DFT results

According to vdW-DF2, InN in P-6m2, hexagonal has a unit cell volume of 29.54 Å³ and a number of formula units Z of 1. At the PET-MAD-S 1.6+D3(BJ) (machine-learned potential) level, GaSc2InN4 in P1 (remark: doubtful: it relaxed to a cell whose proportions differ from the given one's by over 8%) shows a unit cell volume (16 atoms) of 213.0 Å³ and a volume per atom of 13.31 Å³. According to r2SCAN+U, VOF in P41212, tetragonal has a unit cell volume (Z = 4) of 131.9 Å³. According to MACE-MPA-0+D3(BJ) (machine-learned potential), Ba2ZrSnO6 in P4/mmm, tetragonal has a unit cell volume of 147.8 Å³ and a number of formula units Z of 1. At the r²SCAN level, SrAlPO in P63mc, hexagonal shows a unit cell volume of 154.9 Å³ and a number of atoms in the cell of 8. At the HSE06 level, Au3Te6BrCl2 in P1 shows a unit cell volume (Z = 1) of 358.2 Å³. At the HSEsol level, ZrCl4 in P2/c shows a unit cell volume of 308.0 Å³ and a number of formula units Z of 2. At the r²SCAN level, CaCSbF in C2/m shows a unit cell volume of 2809 Å³ and a number of atoms in the cell of 144. According to r2SCAN+rVV10, RbFeF3 in R-3m, rhombohedral has a unit cell volume (hexagonal axes) of 881.4 Å³ and a number of atoms in the cell of 60. At the r2SCAN+U+rVV10 level, ZnMnGe2O6 in C2/c, monoclinic shows a unit cell volume of 458.0 Å³ and a number of formula units Z of 4. According to PBE, MgCoO2 in P3m1 (remark: not the ground state) has a unit cell volume of 48.14 Å³ and a number of atoms in the cell of 4. According to rVV10, TiSi2O6 in C2, monoclinic has a unit cell volume of 255.6 Å³ and a number of formula units Z of 2.